DFT results

crystal & space group & functional & valence-band spin splitting [meV] & linear spin-splitting coefficient for holes [eV Å] & spin-orbit-induced spin splitting in the conduction band [meV] & spin-splitting strength α in the conduction band [eV Å] \\
\hline
rubidium thallium neptunium sulfide (Rb2Tl3NpS6) & #12 & r2SCAN + SOC & 0.00 & 0.00 & 0.00 & 0.00 \\